Compound, Symmetry, Theory, Isochoric specific heat at 298 K [J/(g K)]
tetragonal O4 Pt1 Ti1, "I4_1md, No. 109", r²SCAN, 0.353
monoclinic Ba2 Ca1 Cu3 F14, "C2/c, No. 15", r²SCAN, 0.557
tetragonal Mg1 Ni2 Sb2 Zr1, "I-42d, No. 122", r²SCAN, 0.294
rhombohedral Ca1 Cr1 F6, "R-3, No. 148", r2SCAN+U, 0.797